First-principles data

r2SCAN meta-GGA predicts that CaRhO3 (Cmcm) has a net magnetization of 0.20 Bohr magnetons per atom. WC predicts that Co2Si (Fm-3m) has a net magnetization of 0.11 Bohr magnetons per atom. r2SCAN meta-GGA predicts that Co21Sn2B6 (Fm-3m) has a net magnetization of 0.92 Bohr magnetons per atom. Measurements on Co21Sn2B6 (Fm-3m) find a saturation moment per atom of 0.514 μB (tau (Cr23C6 type), per Co atom, extrapolated to 0 K and infinite field). HSE06 hybrid DFT gives NiAl2GeO6 (R3) (remark: the magnetic order is undecided) a net magnetization of 0.20 Bohr magnetons per atom. r2SCAN+rVV10 predicts that Cs4MgS3 (P21) has a net magnetization of 0.00 Bohr magnetons per atom. HSE06 hybrid DFT predicts that Ga2SiO5 (Pnnm) has a net magnetization of 0.00 Bohr magnetons per atom. r2SCAN meta-GGA gives AlIrO3 (Pc) (remark: the magnetic order is undecided) a net magnetization of 0.02 Bohr magnetons per atom. r2SCAN meta-GGA gives MgCuAs (P4/nmm) a net magnetization of 0.00 Bohr magnetons per atom. r2SCAN+U predicts that PuO3 (Pm-3m) has a net magnetization of 0.00 Bohr magnetons per atom. r2SCAN meta-GGA predicts that Sc6MoSb2 (P-62m) has a net magnetization of 0.00 Bohr magnetons per atom. r2SCAN meta-GGA predicts that CuCo2Se4 (C2/m) has a net magnetization of 0.00 Bohr magnetons per atom. HSE06 hybrid DFT gives CaRhF6 (R-3) a net magnetization of 0.12 Bohr magnetons per atom. r2SCAN meta-GGA gives Ni9Zn2Ga4Al3 (P31m) a net magnetization of 0.00 Bohr magnetons per atom. r2SCAN meta-GGA predicts that Hf12C7N4 (P3m1) has a net magnetization of 0.00 Bohr magnetons per atom. HSEsol predicts that BaMnWO6 (P312) ([11-20] axis strained uniaxially by +1%) has a net magnetization of 0.33 Bohr magnetons per atom. PBE0 gives Sc3Al5O12 (Ia-3d) a net magnetization of 0.00 Bohr magnetons per atom.